We ran HSE06 on CaCr<sub>2</sub>As<sub>2</sub> (#164) (remark: not the ground state) and found that its compression modulus is 62 GPa.